{"formula": "gallium antimonide (GaSb)", "case": "+2% biaxial strain in the (001) plane, other dimensions held", "xc": "PBE+SOC", "elastic strain energy [meV/atom]": 6.861, "average in-plane stress (tensile positive) [GPa]": 1.850}
{"formula": "Cs3BaCa2Bi3", "sg": "Pmmn, orthorhombic", "xc": "HSE", "calculated energy gap [eV]": 1.46}
{"formula": "ScGa3Al2", "sg": "P-3m1, trigonal", "xc": "r2SCAN, for the best-conducting or the mean polarisation", "lowest plasmon energy (best-conducting or mean polarization) [eV]": 15.13}
{"formula": "β-manganese dioxide", "xc": "r2SCAN+U+rVV10", "mass per unit volume [g/cc]": 5.25, "measured": "density = 5.118 g/cm³ (pyrolusite (β), 298 K)"}
{"formula": "Ca4F7", "sg": "Immm, orthorhombic", "xc": "HSE", "calculated minimum direct band gap [eV]": 1.62}
{"formula": "NaNCO", "sg": "R3m, rhombohedral", "case": "+2% biaxial strain in the (0001) plane, other dimensions held", "xc": "GLLB-SC", "electron effective mass m* [m₀]": 0.68}
{"formula": "Nb2Mo3", "sg": "R-3m, rhombohedral", "xc": "PET-OMat-S (machine-learned potential)", "lowest q = 0 optical phonon frequency ν_opt (minus sign if imaginary) [cm⁻¹]": 193.7}
{"formula": "GaAl3N4", "sg": "I-42m, tetragonal", "case": "-1.5% biaxial strain in the (100) plane", "xc": "GGA-PBEsol", "compression modulus [GPa]": 209}
{"formula": "NaMnO3", "sg": "P1, triclinic", "xc": "r2SCAN+rVV10", "formation energy [eV/atom]": -1.74}
{"formula": "indium (In)", "sg": "Cmce, orthorhombic", "xc": "optB88-vdW", "lowest q = 0 optical phonon frequency ν_opt (minus sign if imaginary) [cm⁻¹]": 43.43}
{"formula": "Fe2GaAl", "sg": "Fm-3m, cubic", "xc": "GGA-PBEsol", "mass per unit volume [g/cc]": 7.49, "density of states at the Fermi level [per eV per atom]": 1.00}
{"formula": "Th2SiO6", "sg": "C2, monoclinic", "xc": "r2SCAN+rVV10", "static dielectric constant ε_0": 16.8}
{"formula": "lithium antimonide (Li3Sb)", "sg": "Fm-3m, cubic", "xc": "PBE+SOC", "calculated energy gap [eV]": 0.48, "measured": "band gap = 1.25 eV (β)"}
{"formula": "WNiB", "sg": "Pnma, orthorhombic", "xc": "GGA-PBE", "G-modulus [GPa]": 161.4, "E-modulus [GPa]": 413}
{"formula": "TiCo2Be", "sg": "Fm-3m, cubic", "xc": "GGA-PBE", "magnetic moment per atom [Bohr magnetons per atom]": 0.00}
{"formula": "Heusler ZrPd2Al", "sg": "Fm-3m", "xc": "EAM (force field)", "V/N [A^3/atom]": 17.9}